DFT-r2SCAN run on PdS₂O₇ (palladium(II) disulfate) [No. 14] finished: E_hull = 39 meV per atom, E_coh = 4.05 eV/atom, density = 3.53 g/cm^3
r²SCAN+rVV10 run on C26H34N4O6S2 [P-1] finished: E_hull = 153 meV per atom, E_coh = 4.73 eV/atom, density = 1.43 g/cm^3
r²SCAN+rVV10 run on La2YCuTe5 [Cmc21] finished: E_hull = 11 meV per atom, E_coh = 4.80 eV/atom, density = 6.55 g/cm^3, formation energy with SOC = -1.522 eV/atom
r²SCAN+U run on CoFrF₆ [No. 2] finished: E_hull = 0.0 meV per atom, density = 4.82 g/cm^3, formation energy with SOC = -1.958 eV/atom
DFT-r2SCAN run on BaSr5Ca2 [Pbam] finished: E_hull = 34 meV per atom, E_coh = 1.87 eV/atom, density = 2.51 g/cm^3
r²SCAN+rVV10 run on KPaBr5 [C2/c] finished: E_hull = 67 meV per atom, E_coh = 3.91 eV/atom, density = 4.37 g/cm^3, formation energy with SOC = -1.736 eV/atom
r²SCAN+rVV10 run on C₁₈H₂₀N₂NiO₄ [No. 2] finished: E_hull = 212 meV per atom, E_coh = 4.88 eV/atom, density = 1.66 g/cm^3
r²SCAN+rVV10 run on IrKH₂Cl₈ [No. 2] finished: E_hull = 18 meV per atom, E_coh = 2.88 eV/atom, density = 3.23 g/cm^3, formation energy with SOC = -0.915 eV/atom
DFT-r2SCAN run on CaBa₂TeO₆ [No. 225] finished: E_hull = 0.0 meV per atom, E_coh = 5.18 eV/atom, density = 6.01 g/cm^3, formation energy with SOC = -2.623 eV/atom [measured: density = 6.04 g/cm³ (perovskite-type, X-ray density)]
r²SCAN+U run on CoPtF6 [R-3] finished: E_hull = 0.0 meV per atom, density = 6.19 g/cm^3, formation energy with SOC = -1.904 eV/atom [measured: density = 6.09 g/cm³ (LiSbF6 type, powder)]
DFT-r2SCAN run on Ce2HTe2F [P-6m2] finished: E_hull = 14 meV per atom, E_coh = 4.77 eV/atom, density = 6.68 g/cm^3, formation energy with SOC = -2.126 eV/atom
r²SCAN+rVV10 run on C₅H₆ClCrNO₃ [No. 9] finished: E_hull = 337 meV per atom, E_coh = 4.71 eV/atom, density = 1.85 g/cm^3
DFT-r2SCAN run on Li₆Si₂O₇ (lithium pyrosilicate) [No. 113] finished: E_hull = 16 meV per atom, E_coh = 5.19 eV/atom, density = 2.44 g/cm^3
r²SCAN+U run on FeLi₄SbTe₂O₁₂ [No. 1] finished: E_hull = 23 meV per atom, density = 5.38 g/cm^3, formation energy with SOC = -1.719 eV/atom